- monoclinic BaSrBi$_2$OSe$_4$ in No. 11: r2SCAN meta-GGA conventional cell volume 544.7 Å³, number of atoms in the cell 18
- monoclinic Ta$_3$C in No. 12: r2SCAN meta-GGA conventional cell volume (Z = 4) 239.8 Å³
- monoclinic Pb$_2$CdO$_2$Br$_2$ in No. 12: r²SCAN+rVV10 conventional cell volume (Z = 2) 319.9 Å³
- orthorhombic ZnCd$_4$S$_3$Se$_2$ in No. 71: MACE-MPA-0 (machine-learned potential) conventional cell volume 423.6 Å³, number of formula units Z 2
- orthorhombic AlB$_3$P$_4$ in No. 25: GFN1-xTB (tight binding) conventional cell volume 296.3 Å³, number of atoms in the cell 16, volume per atom 18.52 Å³
- tetragonal Pd$_6$ZnAl in No. 123: r2SCAN meta-GGA conventional cell volume (8 atoms) 116.2 Å³
- monoclinic Li$_2$TaSbN$_4$ in No. 12: DFT-LDA conventional cell volume 167.4 Å³, number of atoms in the cell 16, volume per atom 10.46 Å³
- chalcopyrite MgSiN$_2$: DFT-LDA conventional cell volume 167.1 Å³, number of atoms in the cell 16
- EuGaSi in P63/mmc: GGA-PBEsol conventional cell volume (12 atoms) 250.3 Å³
- rhombohedral Ba$_2$PtGa in No. 160: GGA-PBEsol conventional cell volume (hexagonal axes, 12 atoms) 438.8 Å³, volume per atom 36.57 Å³
- orthorhombic Pb$_2$CdSSe$_2$ in No. 44: PET-MAD-S 1.6 (machine-learned potential) conventional cell volume 315.5 Å³, number of atoms in the cell 12, volume per atom 26.29 Å³
- D022 VPd$_3$: GGA-PBEsol conventional cell volume (Z = 2) 112.1 Å³
- Ti4Al3 in P6/mmm: r2SCAN meta-GGA conventional cell volume (Z = 1) 113.2 Å³
- cubic La$_3$S$_4$ in No. 220: BLYP conventional cell volume (28 atoms) 714.3 Å³
- cubic BiSb in No. 225: PET-MAD-S 1.6 (machine-learned potential) conventional cell volume 255.3 Å³, number of formula units Z 4
- orthorhombic VWIrNi in No. 47: PET-OMat-S (machine-learned potential) conventional cell volume 54.32 Å³, number of atoms in the cell 4
- triclinic P$_5$N$_5$Cl$_{10}$ in No. 1: r²SCAN+D4 conventional cell volume 483.6 Å³, number of formula units Z 1, volume per atom 24.18 Å³
- orthorhombic BaYCuTe$_3$ in No. 63: r²SCAN+rVV10 conventional cell volume (24 atoms) 740.6 Å³, volume per atom 30.86 Å³
- Sr2S3 in I41md: PET-OMat-S+D3(BJ) (machine-learned potential) conventional cell volume 487.0 Å³, number of atoms in the cell 20, volume per atom 24.35 Å³
- orthorhombic HgCl$_2$ in No. 62: RPBE (remark: it relaxed far from the starting structure) conventional cell volume (Z = 4) 583.4 Å³, volume per atom 48.62 Å³
- Mg2Co3Cu3C2 in P-4m2: PET-OMat-S (machine-learned potential) conventional cell volume (Z = 1) 114.4 Å³, volume per atom 11.44 Å³
- monoclinic VNi$_2$Sn in No. 11: GGA-PBEsol conventional cell volume 107.6 Å³, number of atoms in the cell 8
- Pb2(BO3)Br in P321: r²SCAN+rVV10 conventional cell volume (Z = 1) 142.2 Å³
- Ca2TiIrO6 in P21/c: r2SCAN meta-GGA conventional cell volume 226.0 Å³, number of atoms in the cell 20